hexagonal FeGe (P6/mmm) by PBEsol → cell volume 82.62 Å³, number of formula units Z 3, volume per atom 13.77 Å³
monoclinic Na2Li2ZrO4 (C2/m) by PBEsol → volume of the conventional unit cell 216.7 Å³, number of atoms in the cell 18
cubic Sc3BPb (Pm-3m) by PET-OMAD-S (machine-learned potential) → unit-cell volume 99.15 Å³, number of formula units Z 1
Al4Si4Te3S (Pm) by rVV10 → conventional cell volume 318.1 Å³, number of formula units Z 1
monoclinic CoCu4Al5 (C2/m) by MACE-MPA-0 (machine-learned potential) → unit cell volume 274.4 Å³, number of atoms in the cell 20
rhombohedral HfMoO4(TeO3) (R3) by r2SCAN+D4 → cell volume V (hexagonal axes) 551.4 Å³, number of atoms in the cell 30
hexagonal NaAlBiH (P63mc) by HSE06 → cell volume V (8 atoms) 189.1 Å³, volume per atom 23.64 Å³
rhombohedral In5Al2Sb7 (R3m) by PBEsol → unit cell volume (hexagonal axes, Z = 3) 1386 Å³, volume per atom 33.00 Å³
Cu2Al3 (Immm) by EAM (force field) (remark: doubtful: it relaxed to a cell whose proportions differ from the given one's by over 8%) → unit-cell volume 150.0 Å³, number of atoms in the cell 10
tetragonal Cs2InBr5 (I4mm) by r2SCAN+rVV10 → unit cell volume 641.4 Å³, number of formula units Z 2
hexagonal BN (P-6m2) by non-SCC DFTB (tight binding) → conventional cell volume (2 atoms) 15.44 Å³
triclinic Ba16MgMn7I48 (P-1) by r2SCAN+U+rVV10 → conventional cell volume (Z = 1) 2875 Å³, volume per atom 39.93 Å³